DFT results

| Compound | Space group | Functional | Result |
|---|---|---|---|
| In$_3$PSb$_2$ | I4/mmm | DFT-PBE | cell volume 319.1 Å³; number of formula units Z 2; volume per atom 26.59 Å³ |
| Zn$_3$Hg$_2$CdTe$_6$ | Pmm2 | MACE-MPA-0 (machine-learned potential) | cell volume (12 atoms) 398.9 Å³ |
| Ga$_8$Sr$_2$Li$_9$ | R$\bar{3}$m | DFT-r2SCAN | cell volume (hexagonal axes) 1017 Å³; number of atoms in the cell 57 |
| Al$_3$Ir$_2$Mn | P4/mmm | SevenNet-l3i5 (machine-learned potential) | cell volume (Z = 1) 81.21 Å³; volume per atom 13.54 Å³ |